At the r2SCAN+rVV10 level, LuOCl (lutetium oxychloride) (P-3m1, no. 164) shows a volume of the unit cell (12 atoms) of 217.2 Å³ and a volume per atom of 18.10 Å³.

According to HISS, TaZnGaAl (I-4m2, no. 119) has a volume of the unit cell (8 atoms) of 123.1 Å³ and a volume per atom of 15.39 Å³.